| formula | space group | functional | remark | hole mass (harmonic mean over directions) [m_e] |
|---|---|---|---|---|
| MgCd2HgO4 | Cmmm | DFT-HSE06 | doubtful | 0.733 |
| HfPdGe | F-43m | MS2 | - | 0.453 |